Calculated properties

Formula	Symmetry	Functional	Result
SnGeSi8C10	No. 1	GGA-PBE	unit cell volume (20 atoms) 223.2 Å³; volume per atom 11.16 Å³
Nd4Ru2O9	P-4	r²SCAN	unit cell volume 436.5 Å³; number of formula units Z 2
BaBiPO6	No. 149	SevenNet-0 (machine-learned potential)	unit cell volume 136.1 Å³; number of formula units Z 1
CsPbBiBr6	No. 149	r²SCAN+rVV10	unit cell volume (9 atoms) 378.0 Å³
Ag3SbSe4	No. 31	r²SCAN+rVV10	volume of the conventional unit cell (16 atoms) 417.1 Å³
Ge2Sc2Te5	No. 164	rVV10	cell volume V 267.9 Å³; number of formula units Z 1
Mg2Hf5O12	No. 2	HSE06	unit cell volume 219.6 Å³; number of formula units Z 1
Ta3N4	I-4m2	r²SCAN+rVV10	unit cell volume (Z = 2) 150.8 Å³